First-principles data

r2SCAN+U predicts that BaW2O6 (C2/m, No. 12) has a valence band edge splitting ΔEv between spin channels of 2.16 eV and an onset of opposite-spin states above the bottom of the conduction band of 0.60 eV.
r2SCAN gives Np(PO4)F (P21/c) an elastic tensor component C44 of 75.5 GPa, an elastic tensor component C55 of 14.0 GPa, an elastic tensor component C66 of 42.3 GPa, an elastic tensor component C15 of -0.7 GPa, an elastic tensor component C25 of -14.7 GPa and an elastic tensor component C35 of -19.1 GPa.
r2SCAN gives the (10-1) surface of Sr2SmSbO6 (P21/c) (ending in O over O and O, from the bulk band edges) (remark: 4f levels left out) a surface ionization potential of 6.08 eV.
LAK gives HgMg4Se4Te (Imm2, No. 44) a conduction-band effective mass of 0.25 m_e.
r2SCAN+SOC gives Ta2PdS6 (C2/m, No. 12) (remark: The undoped crystal's own electrons and holes change the coefficient by 10 μV/K or more up to 10²⁰ per cm³ at 300 K, up to 10²⁰ at 600 K and up to 10²⁰ at 900 K, and the second set's often at heavier doping and lower temperature too. Those values, of which some even have their sign reversed, hang on the overlap, and on giving electrons and holes the same relaxation time. r2SCAN can close a real gap. HSE06 gives these bands a gap of 0.32 eV) a lowest principal conductivity over scattering time at 300 K without doping of 0.43 ×10¹⁸ per Ω m s, a lowest principal conductivity over scattering time at 600 K without doping of 0.71 ×10¹⁸ per Ω m s and a lowest principal conductivity over scattering time at 900 K without doping of 0.96 ×10¹⁸ per Ω m s.
r2SCAN predicts that Y3MgIr2PtZn2 (Amm2) has a magnitude of the Zn quadrupole coupling constant of 5.54 MHz and a highest ν_NQR(Zn) of 1.65 MHz.
r2SCAN gives Sc2Cr4Si3C3 (C2/c, No. 15) an atomic volume of 11.8 Å3/atom.
r2SCAN with HSE06 band edges gives a Li substitutional on Sr (Li_Sr) in SrMgB2O5 (P2_1/c, No. 14) (under the most favorable growth conditions for the defect) (remark: further charges may be stable) a defect formation energy at mid-gap of 0.69 eV.
r2SCAN gives MgZrWO6 (P4_2nm, No. 102) an electronic dielectric constant of 4.86, an ionic dielectric constant of 34.5, an index of refraction (n) of 2.20, a linear birefringence of 0.072, a below-bandgap Fresnel reflectance of 0.141 and an electronic polarisability of 14.0 Å³ per formula unit.
PBEsol predicts that FeTaF6 (Fm-3m, No. 225) (-1% [001] uniaxial strain) has a min. optical phonon freq. at Γ (imag. as negative) of 23.45 1/cm.
HSE06 predicts that SrAg5 (P6/mmm) (-3% biaxial strain in the (11-20) plane) has a min. optical phonon freq. at Γ (imag. as negative) of 51.00 1/cm.
r2SCAN+rVV10 predicts that WMoTe4 (P-6m2) (at 300 K) has a frequency below which phonons contribute 50% of κL in 100 nm grains of 62 1/cm and a frequency below which phonons contribute 90% of κL in 100 nm grains of 99 1/cm.
r2SCAN+D4 predicts that GdCd4O(BO3)3 (Cm) has a calculated energy gap of 2.66 eV.
HSE06 predicts that CdBeSSe (Pmn2_1, No. 31) (biaxial ε∥ = +1.6%, (001) plane) has a calculated energy gap of 2.94 eV.
PBEsol predicts that FrKBr2 (R-3m) has a highest phonon frequency at q = 0 for the cell used in the calculation of 113.8 1/cm.
HSE06 predicts that an In substitutional on Ca (In_Ca) in perovskite calcium titanate (Pnma, No. 62) (substituted fraction x = 1/8) has a substitution energy of 5.50 eV.
r2SCAN predicts that ZrIr2Zn (P4/mmm, No. 123) has an elastic tensor component C11 of 295 GPa, an elastic tensor component C12 of 168 GPa, an elastic tensor component C13 of 188 GPa, an elastic tensor component C33 of 298 GPa, an elastic tensor component C44 of 96.1 GPa and an elastic tensor component C66 of 136 GPa.
r2SCAN+SOC predicts that electrons in MgZrO3 (R3c) has a thermoelectric power at 600 K and a carrier density of 1e+18 cm⁻³ of -831 μV K⁻¹, a thermoelectric power at 600 K and a carrier density of 1e+19 cm⁻³ of -632 μV K⁻¹, a thermoelectric power at 600 K and a carrier density of 1e+20 cm⁻³ of -434 μV K⁻¹ and a thermoelectric power at 600 K and a carrier density of 1e+21 cm⁻³ of -238 μV K⁻¹.
r2SCAN+rVV10 gives hexagonal InGaO3(10-12) covered by tetragonal CdZnTe2(100) [zincblende (110)] a separation work of 0.73 J/m², a shortest nearest-neighbor distance across the interface of 1.91 Å and an interface dipole of -0.76 eV.
r2SCAN predicts that Ta2Au (I4/mmm, No. 139) has a spectral width of the hyperbolic regime of 0.00 eV and an average interband ε₂ between 800 and 2500 nm of 28.
r2SCAN predicts that La2Pd4AuAl3 (P-4m2, No. 115) has a DOS at the Fermi level (SOC included) of 0.55 per eV per atom.
r2SCAN gives MnAs2 (Pnnm, No. 58) a mean Bader basin volume V_Bader of Mn of 11.5 Å3 and a mean Bader basin volume V_Bader of As of 22.0 Å3.
SevenNet-l3i5 (machine-learned potential) predicts that InGa3N3Sb (Cm, No. 8) ((001)-plane biaxial strain: +2.4%, cell clamped out of plane) has a strain energy per atom of 5.683 meV per atom and a mean biaxial stress (tension positive) of 1.875 GPa.
r2SCAN+U gives CaMg6VO8 (P4/mmm) a VB1–VB2 splitting in the spin channel of the VBM of 0.15 eV.
r2SCAN gives MnPtCu14 (Amm2, No. 38) a DOS at the Fermi level (SOC included) of 0.29 per eV per atom and a cohesive energy with SOC of 3.98 eV/atom.
r2SCAN gives Sr8Cu8O17 (C2/m) a nearest-neighbour bond length d(Cu–O) of 1.84 Å and a nearest-neighbour bond length d(Sr–O) of 2.54 Å.
HSE06 predicts that ScNbGe (P4/nmm, No. 129) has a min. optical phonon freq. at Γ (imag. as negative) of 125.3 1/cm.
r2SCAN with HSE06's shift predicts that amorphous Ge5Se27Si7Te61 (remark: a learned potential made the glass) has an index of refraction at 1550 nm of 3.948.
r2SCAN predicts that Ba2MgSb2 (Cmc21) has a min. optical phonon freq. at Γ (imag. as negative) of 50.36 1/cm, an average lattice thermal conductivity at 300 K of 1.631 W/(m K) and a mean κ_lat of the monoisotopic crystal at T = 300 K of 1.639 W/(m K).
r2SCAN+U and HSE06 predicts that Mg6CoO8 (Fm-3m, No. 225) has a static εr of 8.5.
HSE06 gives Hg3CdS4 (I-42m, No. 121) a calculated Eg (direct) of 0.82 eV, a calculated band-gap energy (incl. SOC) of 0.80 eV and a calculated spin-orbit-corrected direct band-gap energy of 0.80 eV.
r2SCAN+rVV10 predicts that SrSe2 (Pnma) has a K/μ of 1.57, a speed of longitudinal sound waves of 4.29 km s⁻¹, a shear sound velocity of 2.52 km s⁻¹, an average acoustic velocity of 2.80 km s⁻¹, a ΘD of 281 K and a minimum lattice contribution to the thermal conductivity of 0.59 W/(m K).